Computed values

K<sub>2</sub>CrCl<sub>4</sub> in P4/mmm, #123 | r2SCAN+rVV10 | unit cell volume: 201.5 Å³ | number of formula units Z: 1
Ti<sub>2</sub>CuSn in P4/mmm, #123 | SevenNet-l3i5 (machine-learned potential) | unit cell volume (4 atoms): 66.29 Å³ | volume per atom: 16.57 Å³
Zr<sub>2</sub>PdSi<sub>2</sub> in P4/mbm, #127 | mBEEF | unit cell volume (10 atoms): 166.7 Å³
MnIn2 in P4/mmm | HSE03 | unit cell volume: 72.72 Å³ | number of formula units Z: 1
Mg<sub>2</sub>ZrIn in P4/mmm, #123 | DFT-PBEsol | unit cell volume: 86.95 Å³ | number of atoms in the cell: 4 | volume per atom: 21.74 Å³
Sn<sub>3</sub>Si in P-4m2, #115 | DFT (LDA) | unit cell volume: 118.9 Å³ | number of formula units Z: 1
TiIn in Pmma, #51 | TPSS | unit cell volume: 75.66 Å³ | number of formula units Z: 2
Ga<sub>2</sub>SeS in P-3m1, #164 | PET-OMAD-S+D3(BJ) (machine-learned potential) | unit cell volume: 172.4 Å³ | number of formula units Z: 2
SnGeO<sub>4</sub> in Cmmm, #65 | PET-OMat-S (machine-learned potential) | unit cell volume: 134.0 Å³ | number of atoms in the cell: 12
TiV<sub>3</sub>O<sub>9</sub> in Cc, #9 | r2SCAN+U | unit cell volume (52 atoms): 802.4 Å³
CaZr(PO<sub>4</sub>)<sub>2</sub> in I-4m2, #119 | DFT (r2SCAN) | unit cell volume (Z = 2): 269.8 Å³
GeNbO<sub>3</sub> in Amm2, #38 | SevenNet-0 (machine-learned potential) | unit cell volume: 139.5 Å³ | number of formula units Z: 2
Fe<sub>2</sub>ZrS<sub>7</sub> in Pmn2<sub>1</sub>, #31 | r2SCAN+rVV10 | unit cell volume: 371.4 Å³ | number of formula units Z: 2
LaEuO<sub>3</sub> in P3m1, #156 | MACE-MPA-0 (machine-learned potential) | unit cell volume: 79.58 Å³ | number of formula units Z: 1 | volume per atom: 15.92 Å³
In2AsSb in P-4m2 | BLYP | unit cell volume (4 atoms): 140.6 Å³ | volume per atom: 35.15 Å³
Pt<sub>3</sub>CuAl<sub>2</sub> in P3m1, #156 | rMS-RPBEl | unit cell volume (Z = 1): 87.48 Å³ | volume per atom: 14.58 Å³